Computed values

Tl2SeS4 (space group C2/m); r2SCAN+rVV10; calculated minimum direct band gap with spin-orbit coupling 0.97 eV